| compound | symmetry | system | theory | remark | result |
|---|---|---|---|---|---|
| C20H12CuN2O4 | C2/c | - | r2SCAN+rVV10 | - | N 2p electron count per atom (filled states) 3.5; normalized first moment of the occupied N 2p projected density of states about the VBM -5.49 eV; H 1s electron count per atom (filled states) 0.7; normalized first moment of the occupied H 1s projected density of states about the VBM -6.21 eV; Cu 3d electron count per atom (filled states) 9.3; normalized first moment of the occupied Cu 3d projected density of states about the VBM -2.34 eV |
| Cs3IrK2O6 | C2/m | - | r²SCAN | - | net magnetization 0.17 Bohr magnetons per atom |
| In2MgSc2 | P4/mbm | - | r²SCAN | - | elastic shear modulus 35.5 GPa; Young's modulus E 89.9 GPa; lateral contraction ratio ν 0.27; calculated density 4.86 g/cm^3; bulk modulus 63.8 GPa; elastic anisotropy (universal index) 2.6 |
| YCrWO6 | Pna21 | - | r2SCAN+U | - | energy separation to the next valence band of the same spin 0.00 eV |
| Pd4Cu4Au3 | Immm | - | r²SCAN | - | interband ε2 at 3 eV 9.6; interband ε2 at 5 eV 5.2 |
| MnN2S2 | P-1 | - | r2SCAN+rVV10 | - | electron effective mass 1.30 m₀ |
| NiCuSn2 | Pmma | - | r²SCAN | - | N(EF) with SOC 0.43 per eV per atom |
| MoNiP8 | P-31c | - | r2SCAN with spin–orbit coupling | The undoped crystal's own electrons and holes change the coefficient by 10 μV/K or more up to 10²¹ per cm³ at 300 K, up to 10²¹ at 600 K and up to 10²¹ at 900 K, and the second set's often at heavier doping and lower temperature too. Those values hang on the overlap, and on giving electrons and holes the same relaxation time. r2SCAN can close a real gap. HSE06 gives these bands no gap | intrinsic carrier concentration at 300 K 2.5e+20 per cm³; intrinsic carrier concentration at 600 K 4e+20 per cm³; intrinsic carrier concentration at 900 K 6.2e+20 per cm³ |
| P42/mnm SnO2(100) on Pn-3m Ag2O(110) | - | - | r2SCAN+rVV10 | - | work per unit area to separate the interface into two free surfaces 1.37 J/m²; shortest film–substrate distance 2.07 Å; interfacial dipole 2.27 eV |
| CoO6Ta2 | P321 | - | r2SCAN+U shifted to the HSE06 gap | - | long-wavelength index of refraction 2.24; ion-clamped dielectric constant 5.03; 589 nm refractive index 2.32; long-wavelength refractive-index anisotropy 0.074; optical birefringence at 589 nm 0.092; Abbe number 23 |
| Hf2O6Pb | Pbcn | - | r²SCAN | - | elastic shear modulus 72 GPa; Young's modulus E 190 GPa |
| LiPa3S8U3 | R-3m | - | HSE06 | - | calculated electronic band gap 0.00 eV |
| CuGeP3Si | Cm | (20-1) slab | r2SCAN+rVV10 | - | surface formation energy 0.99 J/m² |
| K4Sm3TbTe8 | R-3m | - | HSE06 | 4f levels left out | calculated band gap with SOC 1.56 eV |
| NbS3-I | - | V_Nb^{0} defect, Nb-rich chemical potentials, position 2i, (x, y, z) = (0.21, 0.1, 0.34) | r2SCAN+rVV10 | - | E_form 4.83 eV |
| Cu2MgRhSc4 | R-3m | - | r²SCAN | - | volume per atom 18.2 Å³/atom |
| BaPbHgO2I2 | Cm | - | r2SCAN+rVV10 | - | Vzz(Ba) 6.60 ×10²¹ V/m²; EFG asymmetry parameter η at the Ba site 0.13; magnitude of e²qQ/h at the Ba site 37.7 MHz; frequency of the uppermost Ba NQR line 18.9 MHz; Vzz(Pb) -25.7 ×10²¹ V/m²; EFG asymmetry parameter η at the Pb site 0.93 |
| Cl6Cu2GePb | R-3 | - | HSE06 | doubtful: the cell's symmetry or starting geometry may have kept it from a lower structure | volume per atom 26.2 Å³/atom |
| F10IrRb4 | I4/m | - | r²SCAN | - | net magnetization 0.07 Bohr magnetons per atom |
| FeNi2Ge | Fm-3m | - | LDA | - | density of states within about 0.2 eV of the Fermi energy 1.050 states/eV per atom; average vF 2.771 10⁵ m/s; DOS spin polarization near EF -55.15 %; largest local spin magnetic moment μ_spin 2.466 Bohr magnetons |
| non-crystalline Si31.1Ca8.3O41.3N19.4 | - | - | r2SCAN+rVV10 | a learned potential made the glass | minimum thermal conductivity at 300 K (Cahill-Pohl model) 1.2 W/(m·K); Cahill-Pohl minimum thermal conductivity at high temperature 1.5 W/(m·K); longitudinal speed of sound 6.96 km s⁻¹; transverse sound velocity 3.99 km s⁻¹ |
| NbPt | P4/mmm | - | PBEsol | - | density of states within about 0.4 eV of the Fermi energy 0.615 states/eV per atom |
| LaMg2SnSi | I4mm | - | r²SCAN | - | plasma frequency 4.42 eV; r.m.s. Fermi speed 6.17 ×10⁵ m/s; ρ·λ 16.2 ×10⁻¹⁶ Ω m²; lowest plasma frequency ωp 3.38 eV; maximum Drude plasma frequency 5.99 eV; ρλ product along the best axis 9.49 ×10⁻¹⁶ Ω m² |
| TiIrZnAl | F-43m | - | r²SCAN | signs depend on the cell's orientation | piezoelectric stress constant (e14) 0.57 C/m2 |